Computed values

Calculations on conduction-band electrons in orthorhombic ZnSiN2 with HSE06 + SOC yield an absolute Seebeck coefficient S(T = 300 K) at doping level N = 1e+18 cm⁻³ of -358 μV K⁻¹, an absolute Seebeck coefficient S(T = 300 K) at doping level N = 1e+19 cm⁻³ of -172 μV K⁻¹ and an absolute Seebeck coefficient S(T = 300 K) at doping level N = 1e+20 cm⁻³ of -49 μV K⁻¹.